Compound & Space group & Method & Remark & Result \\
\hline
lithium bromide (LiBr) & No. 136 & GGA-PBEsol & - & unit cell volume 204.2 Å³; number of formula units Z 4 \\
Au1 Pb4 Pd1 & No. 97 & r2SCAN meta-GGA & - & cell volume V (Z = 2) 300.4 Å³ \\
Al1 Ca2 O6 Ta1 & No. 123 & GGA-PBEsol & - & conventional cell volume (Z = 1) 115.4 Å³ \\
MoRu2Ni & P-6m2 & GGA-PBEsol & - & unit-cell volume (4 atoms) 52.90 Å³; volume per atom 13.23 Å³ \\
C10H6Cl2AuI4N2 & No. 2 & rVV10 & - & volume of the unit cell 439.0 Å³; number of formula units Z 1; volume per atom 17.56 Å³ \\
Co1 Fe1 Ni4 Ta2 & No. 65 & HSE06 hybrid DFT & doubtful: the cell isn't fully relaxed & conventional cell volume 204.0 Å³; number of atoms in the cell 16 \\
Be1 Mg5 Ni1 Se8 & No. 71 & PBE0 & - & volume of the conventional unit cell 609.0 Å³; number of formula units Z 2; volume per atom 20.30 Å³ \\
Br5 Cs1 Li1 Pu1 & No. 15 & r²SCAN+U & - & volume of the unit cell 1252 Å³; number of formula units Z 4; volume per atom 39.12 Å³ \\
In2 Ni9 Ta1 & No. 123 & r2SCAN meta-GGA & - & unit cell volume 148.6 Å³; number of formula units Z 1 \\
Ag1 Ba1 K1 Se4 V1 & No. 82 & r2SCAN meta-GGA & - & cell volume V 466.3 Å³; number of formula units Z 2 \\
La2CdO4 & Fd-3m & r2SCAN meta-GGA & - & unit-cell volume (Z = 8) 1017 Å³ \\
Au3PS4 & Pmn21 & GGA-PBEsol & - & unit cell volume (Z = 2) 334.0 Å³; volume per atom 20.87 Å³ \\
Hg1 Zr1 & No. 123 & r²SCAN+rVV10 & - & volume of the unit cell 42.04 Å³; number of formula units Z 1 \\
zinc-blende aluminum monophosphide & - & PET-MAD-S 1.6 (machine-learned potential) & - & unit cell volume 164.2 Å³; number of atoms in the cell 8 \\
B1 Be2 N4 P1 & No. 82 & r2SCAN meta-GGA & - & cell volume V 115.7 Å³; number of atoms in the cell 16; volume per atom 7.230 Å³ \\
body-centered cubic wolfram & - & GGA-PBE & - & volume of the unit cell (2 atoms) 32.27 Å³; volume per atom 16.13 Å³ \\
P1 S2 Sb2 & No. 12 & GGA-PBEsol & - & unit cell volume 445.1 Å³; number of atoms in the cell 20; volume per atom 22.26 Å³ \\
Cu1 O32 Sn4 Sr23 & No. 10 & r²SCANh & - & cell volume 1021 Å³; number of formula units Z 1 \\
Ag1 Ti4 & No. 139 & GGA-PBEsol & - & unit cell volume (10 atoms) 165.7 Å³ \\
Ag1 I6 K2 Lu1 & No. 225 & GGA-PBEsol & - & unit-cell volume (40 atoms) 1610 Å³; volume per atom 40.25 Å³ \\
Ag3CdIn4 & P1 & r²SCAN+rVV10 & - & volume of the conventional unit cell (Z = 1) 174.7 Å³ \\
K6OPo2 & P-3m1 & r2SCAN meta-GGA & - & conventional cell volume 309.9 Å³; number of atoms in the cell 9 \\
Ag1 Co1 Ni2 & No. 166 & EAM (force field) & - & volume of the conventional unit cell (hexagonal axes) 154.8 Å³; number of formula units Z 3; volume per atom 12.90 Å³ \\
Ag1 Cs2 I6 Sc1 & No. 225 & r²SCAN+rVV10 & - & cell volume (40 atoms) 1613 Å³ \\